Computed values

Q: What does r2SCAN meta-GGA give for Sc4ZrCo (C2/m) (remark: metallic, and in good metals electrons carry most of the heat)?
A: The bulk over shear modulus is 1.66, the longitudinal sound speed is 5.28 km/s, the transverse sound speed is 3.05 km/s, the mean sound speed is 3.39 km/s, the Debye temperature is 363 K and the minimum lattice thermal conductivity is 0.82 W/(m K).

Q: What does r2SCAN meta-GGA give for LaPd6In (P4/mmm) (remark: metallic, and in good metals electrons carry most of the heat)?
A: The bulk over shear modulus is 3.06, the longitudinal sound speed is 4.24 km/s, the transverse sound speed is 2.02 km/s, the mean sound speed is 2.27 km/s, the Debye temperature is 262 K and the minimum lattice thermal conductivity is 0.69 W/(m K).

Q: What does r2SCAN meta-GGA give for ScZr2Sb2 (P4/mbm) (remark: metallic, and in good metals electrons carry most of the heat)?
A: The bulk over shear modulus is 1.66, the longitudinal sound speed is 5.15 km/s, the transverse sound speed is 2.98 km/s, the mean sound speed is 3.31 km/s, the Debye temperature is 346 K and the minimum lattice thermal conductivity is 0.76 W/(m K).

Q: What does r2SCAN meta-GGA give for Ca2IrPt3Ga4 (P-4m2) (remark: metallic, and in good metals electrons carry most of the heat)?
A: The bulk over shear modulus is 3.65, the longitudinal sound speed is 4.04 km/s, the transverse sound speed is 1.81 km/s, the mean sound speed is 2.04 km/s, the Debye temperature is 230 K and the minimum lattice thermal conductivity is 0.61 W/(m K).

Task: estimate the r2SCAN meta-GGA result for PdPtGe (P-62m) (remark: metallic, and in good metals electrons carry most of the heat).
Answer: bulk over shear modulus 4.14, longitudinal sound speed 4.29 km/s, transverse sound speed 1.83 km/s, mean sound speed 2.07 km/s, Debye temperature 248 K and minimum lattice thermal conductivity 0.72 W/(m K)

Task: estimate the r²SCAN+U result for kröhnkite-type Na2Mn(SO4)2·2H2O.
Answer: bulk over shear modulus 2.08, longitudinal sound speed 5.17 km/s, transverse sound speed 2.80 km/s, mean sound speed 3.12 km/s, Debye temperature 426 K and minimum lattice thermal conductivity 1.3 W/(m K)

Q: What does r2SCAN meta-GGA give for Sc3CrB7 (Cmcm) (remark: metallic, and in good metals electrons carry most of the heat)?
A: The bulk over shear modulus is 1.00, the longitudinal sound speed is 10.6 km/s, the transverse sound speed is 6.95 km/s, the mean sound speed is 7.61 km/s, the Debye temperature is 1053 K and the minimum lattice thermal conductivity is 2.9 W/(m K).

Task: estimate the r2SCAN meta-GGA result for Zr5AlPb2 (I4/mcm) (remark: metallic, and in good metals electrons carry most of the heat).
Answer: bulk over shear modulus 1.92, longitudinal sound speed 4.66 km/s, transverse sound speed 2.58 km/s, mean sound speed 2.87 km/s, Debye temperature 304 K and minimum lattice thermal conductivity 0.69 W/(m K)

Task: estimate the r²SCAN+U result for Sr4Mn2O7 (P21/c).
Answer: bulk over shear modulus 1.67, longitudinal sound speed 6.09 km/s, transverse sound speed 3.52 km/s, mean sound speed 3.91 km/s, Debye temperature 481 K and minimum lattice thermal conductivity 1.2 W/(m K)

Task: estimate the r2SCAN meta-GGA result for Sr3GaAlSi2 (Imm2) (remark: metallic, and in good metals electrons carry most of the heat).
Answer: bulk over shear modulus 1.33, longitudinal sound speed 5.10 km/s, transverse sound speed 3.13 km/s, mean sound speed 3.45 km/s, Debye temperature 341 K and minimum lattice thermal conductivity 0.69 W/(m K)

Q: What does r2SCAN meta-GGA give for La3AsO3 (R-3)?
A: The bulk over shear modulus is 2.11, the longitudinal sound speed is 4.85 km/s, the transverse sound speed is 2.61 km/s, the mean sound speed is 2.92 km/s, the Debye temperature is 308 K and the minimum lattice thermal conductivity is 0.71 W/(m K).

Task: estimate the r2SCAN meta-GGA result for CsB3O5 (P212121).
Answer: bulk over shear modulus 2.34, longitudinal sound speed 3.77 km/s, transverse sound speed 1.96 km/s, mean sound speed 2.20 km/s, Debye temperature 274 K and minimum lattice thermal conductivity 0.75 W/(m K)